Calculated properties

Task: estimate the PBEsol result for the titanium vanadium germanide Ti2VGe6 (No. 21).
Answer: D(E) averaged from about 0.2 eV below to about 0.2 eV above EF 0.396 states/eV per atom, VRH shear modulus G 106.0 GPa, Hill Young's modulus EH 252.0 GPa, νH 0.189, speed of sound (longitudinal, polycrystalline) 6.215 km/s and aggregate shear-wave velocity VS 3.850 km/s

Task: estimate the PBEsol result for intermetallic Sc2Ru3Ga (No. 65).
Answer: D(E) averaged from about 0.2 eV below to about 0.2 eV above EF 0.870 states/eV per atom, VRH shear modulus G 70.12 GPa, Hill Young's modulus EH 185.6 GPa, ħω_p (directional average) 5.172 eV, direction-averaged ρλ 8.652 10⁻¹⁶ Ω m² and νH 0.324

Task: estimate the HISS result for TiSnS2Se2 (No. 8) (-1.6% uniaxial strain along [010]).
Answer: D(E) averaged from about 0.2 eV below to about 0.2 eV above EF 0.097 states/eV per atom

Q: What does SCAN+rVV10 give for Y2Pt2In (P4/mbm) (remark: doubtful)?
A: The D(E) averaged from about 0.2 eV below to about 0.2 eV above EF is 0.515 states/eV per atom.